compound  space group  theory  remark  absorption threshold for vertical transitions at α = 1 μm⁻¹ [eV]  calculated blueshift of the absorption onset from the bandgap [eV]  absorption threshold for vertical transitions at α = 10 μm⁻¹ [eV]  absorption coefficient at 589 nm from direct transitions [per μm]  η_max of an ideal 0.5 μm thick solar cell (direct transitions only) [%]
Na4CaCl6  Cmcm  r2SCAN shifted to the HSE06 gap  -  6.43  0.01  7.20  0.00  0.0
Be2F5K  C2  r2SCAN shifted to the HSE06 gap  -  9.87  0.13  10.96  0.00  0.0
CuDy3GeS7  P63  r2SCAN shifted to the HSE06 gap  4f levels left out  3.13  0.28  3.59  0.00  3.2
Na4O16ThW4  I41/a  r2SCAN shifted to the HSE06 gap  -  6.31  0.10  6.50  0.00  0.0
Na2Rb2S4Th  C2/m  r2SCAN+rVV10 shifted to the HSE06 gap  -  3.85  0.27  4.19  0.00  0.3
C5H6N2OSe  P21/c  r2SCAN+rVV10 shifted to the HSE06 gap  -  3.40  0.18  3.48  0.00  1.6
F5N2Nb  Imm2  r2SCAN+rVV10 shifted to the HSE06 gap  -  7.53  0.30  7.72  0.00  0.0
AlBr6Ir  C2  r2SCAN+rVV10 shifted to the HSE06 gap  -  3.41  0.20  3.56  0.00  1.7
SrPbMnBr6  P-31c  r2SCAN+U+rVV10 shifted to the HSE06 gap  -  4.14  0.08  4.46  0.00  0.0
Ra2CuCl6  P21/c  r2SCAN+rVV10 shifted to the HSE06 gap  -  3.07  0.16  3.13  0.00  1.8
C6H4CaN2O5  P21/c  r2SCAN+rVV10 shifted to the HSE06 gap  -  4.34  0.19  4.64  0.00  0.0
C14H26MgO20S2  P-1  r2SCAN+rVV10 shifted to the HSE06 gap  -  4.21  0.20  4.29  0.00  0.0